DFT results

| compound | space group | theory | result |
|---|---|---|---|
| Mg2Pt5Cu | I4/mmm, No. 139 | r2SCAN | elastic constant (C11) 329 GPa; elastic constant (C12) 96.3 GPa; elastic constant (C13) 156 GPa; elastic constant (C33) 249 GPa; elastic constant (C44) 106 GPa; elastic constant (C66) 58.1 GPa |
| TiS2 (0001) [P-3m1]/Ba2ZrS4 (001) [I4/mmm] stack | - | r2SCAN+rVV10 | work of separation 0.43 J/m²; shortest distance across 3.11 Å; interface dipole 1.49 eV |